First-principles data

SrMgF4 (strontium magnesium fluoride) in Cmc21, La incorporated on the Sr sublattice (LaSr), in the growth that favours it most | r²SCAN with HSE06 band edges (remark: further charges may be stable) | defect formation enthalpy with the Fermi energy at midgap: -2.44 eV
CoB2O4 (cobalt metaborate) in C2/c | HSE | calculated minimum vertical gap between the valence and conduction bands: 4.28 eV
C5N4 in R3c, +6.75% shear strain between [1-100] and [11-20] | SCAN+rVV10 (remark: doubtful: the result may owe much to the strain of another method's geometry) | effective mass of electrons: 2.40 m_e
Cs2CdSnSe4 in I-42m | r²SCAN+rVV10 | main component V_zz of the EFG tensor at Cs: 8.69 ×10²¹ V/m² | Cs quadrupolar asymmetry parameter η_Q: 0.39 | magnitude of e²qQ/h at the Cs site: 0.721 MHz | highest-frequency Cs NQR line: 0.152 MHz | main component V_zz of the EFG tensor at Cd: -6.05 ×10²¹ V/m² | Cd quadrupolar asymmetry parameter η_Q: 0.00
Hf3Zr3MnSn2 in P-62m | r²SCAN | magnetic moment: 0.00 μ_B/atom
Rb2PdF6 in Fm-3m, Ba incorporated on the Rb sublattice (BaRb) | r²SCAN with HSE06 band edges (remark: further charges may be stable; Its formation energy is below zero at every Fermi level, so either the crystal takes up this defect in bulk, or a competing phase that would limit it isn't listed) | (0/1+) donor level above the valence band: 2.25 eV | (0/1+) donor level below the conduction band: 2.36 eV
NiAgZn4 in C2/m | r²SCAN | main component V_zz of the EFG tensor at Ni: -1.35 ×10²¹ V/m² | Ni quadrupolar asymmetry parameter η_Q: 0.36 | magnitude of e²qQ/h at the Ni site: 5.27 MHz | highest-frequency Ni NQR line: 2.69 MHz | main component V_zz of the EFG tensor at Ag: -1.45 ×10²¹ V/m² | Ag quadrupolar asymmetry parameter η_Q: 0.49
CaYCuSe3 in P21/m | r²SCAN | E_above_hull: 6 meV/atom | cohesive energy E_c: 4.68 eV/atom | density: 4.95 g/cc
Fe4Sb4Se3S in P1, at 20 GPa | HSE | calculated lowest direct bandgap: 1.708 eV
CdIn2PbAs4 in I-42m | GGA-PBEsol (remark: without LO-TO splitting) | highest optical phonon frequency at Γ: 215 cm⁻¹
Y5ScAl4 in P4/mmm | r²SCAN | elastic stiffness C11: 88.5 GPa | elastic stiffness C12: 44.9 GPa | elastic stiffness C13: 51.1 GPa | elastic stiffness C33: 78.8 GPa | elastic stiffness C44: 65.9 GPa | elastic stiffness C66: 60.2 GPa
AgSnF6 in P-1 | HSE | electronic part of the relative permittivity (ε_el): 2.44 | refractive index: 1.56 | birefringence: 0.150 | electronic zero-frequency reflectivity R(0): 0.048 | clamped-ion polarisability: 9.02 Å³ per formula unit